| Compound | Space group | Functional | Result |
|---|---|---|---|
| BiTeCl | P63mc | LDA | unit cell volume 183.3 Å³; number of formula units Z 2; volume per atom 30.55 Å³ |
| Hf15RuO32 | P1, triclinic | r2SCAN | unit cell volume 534.7 Å³; number of atoms in the cell 48; volume per atom 11.14 Å³ |